Simulation summary

Ta8CaPd7 (space group No. 38) (large pair separation) was studied in PET-OMat-S (machine-learned potential), where its pair interaction energy (negative = attractive) equals -0.253 eV.
Within hybrid DFT (HSE06), Ti2Nb6GaB7 (space group No. 8) (closely spaced dopants) (remark: doubtful: it includes the strain energy of another functional's geometry) is found to have a pair interaction energy (negative = attractive) of 0.199 eV.
Within PET-OMat-S (machine-learned potential), Ag13Al2Ga11O26 (space group No. 2) (large pair separation) is found to have a pair interaction energy (negative = attractive) of -0.006 eV.
Within hybrid DFT (HSE06), VAu7Cu8 (space group No. 12) (large pair separation) (remark: doubtful: it includes the strain energy of another functional's geometry) is found to have a pair interaction energy (negative = attractive) of -0.003 eV.
ZnW8N9 (space group No. 160) (closely spaced dopants) was studied in N12 (remark: doubtful: it includes the strain energy of another functional's geometry), where its pair interaction energy (negative = attractive) equals 0.354 eV.
Sc9Hf6As2N10 (space group No. 8) (closely spaced dopants) was studied in r²SCAN+SOC (remark: doubtful: it includes the strain energy of another functional's geometry), where its pair interaction energy (negative = attractive) equals -1.418 eV.
CdIn5Ga2As6Sb2 (space group P1) (close pair) was studied in DFT (PBEsol) (remark: doubtful), where its pair interaction energy (negative = attractive) equals 0.082 eV.